DFT results

compound & space group & case & method & result \\
\hline
InGaO3 & R-3c & random alloy & r2SCAN meta-GGA & average nearest-neighbor distance d(In–O) 2.17 angstrom; average nearest-neighbor distance d(Ga–O) 2.04 angstrom \\
GaTeS (S fraction 0.75) & P6_3/mmc, hexagonal & random mixed crystal & r2SCAN+rVV10 & average nearest-neighbor distance d(Ga–Te) 2.62 angstrom; average nearest-neighbor distance d(Ga–S) 2.35 angstrom \\
Cd0.65Zn0.35SnAs2 & I-42d, tetragonal & random mixed crystal & r2SCAN+rVV10 & average nearest-neighbor distance d(Cd–As) 2.63 angstrom; average nearest-neighbor distance d(Zn–As) 2.48 angstrom \\